When a VPt/H-terminated diamond(001) Schottky contact is calculated with r2SCAN with HSE06 band edges (remark: this method failed its lab check), the electron barrier is 4.90 eV and the hole barrier is 0.40 eV.
When triclinic VTi2ScO6 [P1, triclinic] is calculated with r2SCAN+U, the mean on site force constant (Sc) is 261 N/m, the mean on site force constant (Ti) is 291 N/m, the mean on site force constant (V) is 219 N/m and the mean on site force constant (O) is 191 N/m.
We ran HSE06 + SOC on electrons in Ba2CaWO6 [C2/m] and found that its highest power factor over relaxation time (300 K) is 15 ×10¹⁰ W/(m K² s), its highest power factor over relaxation time (600 K) is 42 ×10¹⁰ W/(m K² s) and its highest power factor over relaxation time (900 K) is 62 ×10¹⁰ W/(m K² s).
We ran r2SCAN+U on triclinic V2MgO4 [P1, triclinic] and found that its elastic constant (C11) is 283 GPa, its elastic constant (C12) is 128 GPa, its elastic constant (C13) is 117 GPa, its elastic constant (C22) is 277 GPa, its elastic constant (C23) is 122 GPa and its elastic constant (C33) is 300 GPa.
We ran DFT (r2SCAN) on monoclinic ordered Sc2Se0.5S2.5 [C2/m, monoclinic] and found that its mean phonon frequency (Sc) is 204 cm-1, its mean phonon frequency (Se) is 150 cm-1 and its mean phonon frequency (S) is 230 cm-1.
When YPdAl [Pnma] is calculated with DFT (r2SCAN), the nearest neighbours (Pd–Al) is 2.60 Å and the nearest neighbours (Y–Pd) is 2.85 Å.
When tetragonal Bi4CuLa2 [P-4m2, tetragonal] is calculated with r2SCAN+rVV10, the mean Bader basin volume (La) is 23.8 Å³, the mean Bader basin volume (Cu) is 16.6 Å³ and the mean Bader basin volume (Bi) is 35.6 Å³.
When Sr2ZnGe2O7 [P-421m] (at 300 K) is calculated with DFT (r2SCAN), the lattice thermal conductivity within one 100 nm grain (a) is 1.1 W/(m K), the lattice thermal conductivity within one 100 nm grain (b) is 1.1 W/(m K) and the lattice thermal conductivity within one 100 nm grain (c) is 0.87 W/(m K).